Simulation summary

RhAgP$_{2}$Se$_{6}$ (space group P$\bar{3}$1c, No. 163) by r²SCAN+rVV10 (remark: the crystal is unstable) → energy released on O$_{2}$ uptake 6.45 eV per molecule